First-principles data

Formula	Symmetry	Functional	Result
rhombohedral Ba₃MgUS₆	R3̄c	r²SCAN+rVV10	mean phonon frequency (Ba) 90 cm-1; mean phonon frequency (Mg) 239 cm-1; mean phonon frequency (U) 99 cm-1; mean phonon frequency (S) 210 cm-1
tetragonal La₂Zn₇Al	P4̄m2	DFT (r2SCAN)	interband ε2 (3 eV) 10; interband ε2 (5 eV) 8.8